Calculated properties

CaLa2Mg3 (space group P4/mmm) by DFT-r2SCAN -> unit-cell volume 189.5 Å³, number of formula units Z 1
CsK3Li2Sb2 (space group Pm) by DFT-HSE06 -> unit cell volume 302.5 Å³, number of formula units Z 1
Cs2VCl6 (space group I4/mmm) by r²SCAN+U+rVV10 -> conventional cell volume (18 atoms) 517.0 Å³
Zr3O (space group R-3c) by MACE-MPA-0 (machine-learned potential) -> volume of the unit cell (hexagonal axes) 444.2 Å³, number of atoms in the cell 24
Ag5Al (space group P-62m) by DFT-PBEsol -> conventional cell volume (Z = 1) 97.98 Å³
CaMgS2 (space group R-3m) by DFT-PBEsol -> unit cell volume (hexagonal axes, 12 atoms) 237.2 Å³
LuFe4Hf3O12 (space group Pc) by r²SCAN+U -> cell volume 453.2 Å³, number of formula units Z 2
MgAl2O4 (space group R3m) by rigid-ion Morse (force field) -> cell volume V (hexagonal axes, 42 atoms) 389.7 Å³
TaMoCuPt (space group Pmmm) by r²SCAN+SOC -> conventional cell volume (Z = 1) 59.79 Å³, volume per atom 14.95 Å³
ZrTiMo2Si8 (space group Pm) by DFT-r2SCAN -> unit-cell volume 178.1 Å³, number of formula units Z 1
ThMgIr (space group P-62m) by DFT-r2SCAN -> unit cell volume 196.5 Å³, number of formula units Z 3
RbBa2SbO (space group P4/mmm) by DFT-PBEsol -> unit-cell volume 154.4 Å³, number of atoms in the cell 5, volume per atom 30.89 Å³
Ti2Mo2CN (space group I-4m2) by PET-OMat-S (machine-learned potential) -> volume of the unit cell 153.1 Å³, number of atoms in the cell 12
Y2O3 (space group R-3c) by DFT-r2SCAN -> cell volume (hexagonal axes, Z = 6) 437.1 Å³, volume per atom 14.57 Å³
CsCd(NO2)3 (space group R3) by r²SCAN+rVV10 -> unit cell volume (hexagonal axes, Z = 3) 472.2 Å³
C6H5ClIN (space group P212121) by r²SCAN+rVV10 -> conventional cell volume 724.1 Å³, number of formula units Z 4
PbHfO3 (space group Ima2) by PBEsol+U -> unit cell volume 300.8 Å³, number of atoms in the cell 20
W3MoSe6Te2 (space group Pmm2) by PBE+D3(BJ) -> unit cell volume 251.9 Å³, number of formula units Z 1, volume per atom 20.99 Å³
InGaSe2 (space group Fd-3m) by DFT-r2SCAN -> volume of the conventional unit cell 1497 Å³, number of formula units Z 16
BaPbCu4O4 (space group I-4m2) by DFT-PBEsol -> unit cell volume 310.7 Å³, number of formula units Z 2
orthorhombic HoCoO3 by PBE+U -> conventional cell volume 208.4 Å³, number of atoms in the cell 20
EuNi2Ga (space group P63/mmc) by HISS -> unit-cell volume (Z = 2) 149.7 Å³
MgHfO3 (space group P4mm) by DFT (LDA) -> cell volume V (Z = 1) 65.53 Å³, volume per atom 13.11 Å³
Sc2Te3 (space group I41md) by DFT-r2SCAN -> unit cell volume (20 atoms) 858.3 Å³, volume per atom 42.92 Å³
Sc2SnF8 (space group Cmcm) by r²SCAN+rVV10 -> conventional cell volume 601.0 Å³, number of formula units Z 4, volume per atom 13.66 Å³
L21 VMn2Al by MACE-MPA-0 (machine-learned potential) -> unit cell volume 194.7 Å³, number of atoms in the cell 16, volume per atom 12.17 Å³
Fe3PdB2 (space group Fmm2) by DFT-HSE06 -> unit cell volume (24 atoms) 244.0 Å³
InNb2CS2 (space group P-3m1) by r²SCAN+rVV10 -> unit-cell volume 211.8 Å³, number of atoms in the cell 12
CsInBiSb (space group Cmme) by r²SCAN+rVV10 -> volume of the conventional unit cell (Z = 8) 1358 Å³
Au2HgSiS3Te (space group Cm) by SCAN+rVV10 -> volume of the unit cell 384.8 Å³, number of atoms in the cell 16
Cd2SnS3 (space group P-3m1) by WC -> unit cell volume 125.6 Å³, number of formula units Z 1
Mg4Ni2RuO8 (space group Pmmn) by r²SCAN+U -> cell volume (Z = 2) 299.7 Å³